Simulation summary

tetragonal Mn3Pt (P-4m2) was studied in r2SCAN+SOC, where its mL(Pt) with spins along the c direction equals 0.016 μB and its m_orb(Pt) for M ∥ a equals 0.025 μB. C8H11N4NaO8 (P-1) was studied in r2SCAN+rVV10, where its mean atomic volume equals 9.0 A^3/atom. tetragonal ThRu4B4 (I41/acd) was studied in r2SCAN meta-GGA, where its interband contribution to ε2 at 3 eV equals 18 and its interband contribution to ε2 at 5 eV equals 11. tetragonal Sc5Si3 (I4/mcm) was studied in r2SCAN meta-GGA, where its scandium 3d density of states at the Fermi energy per eV per scandium atom equals 1.01 and its silicon 3p density of states at the Fermi energy per eV per silicon atom equals 0.083.